Simulation summary

r2SCAN+rVV10 run on Ta8Pb (I4/mmm) finished: volume of the unit cell (18 atoms) = 333.0 Å³
DFT (LDA) run on matlockite PbFCl finished: cell volume V (Z = 2) = 113.4 Å³
r2SCAN+rVV10 run on LiAl(CN2)2 (C2/c) finished: cell volume V (Z = 4) = 311.7 Å³
r2SCAN+D4 run on CsCl-type KBr finished: cell volume (2 atoms) = 61.92 Å³
r2SCAN+rVV10 run on AgHg2InBr4 (P1) finished: volume of the unit cell = 251.4 Å³, number of formula units Z = 1
HSE12s run on WCo3AlCu (I4/mmm) (remark: doubtful: the cell isn't fully relaxed) finished: cell volume (24 atoms) = 319.4 Å³
WC run on BaVF6 (R-3m) finished: conventional cell volume (hexagonal axes) = 336.1 Å³, number of atoms in the cell = 24
AM05 run on K2NiBr4 (I4/mmm) (remark: doubtful) finished: unit-cell volume (14 atoms) = 415.2 Å³